Calculated properties

1. GaAlSiO₄ (#173): r²SCAN unit cell volume (14 atoms) 201.5 Å³
2. TaWC (#156): GGA-PBEsol volume of the conventional unit cell (Z = 1) 38.77 Å³, volume per atom 12.92 Å³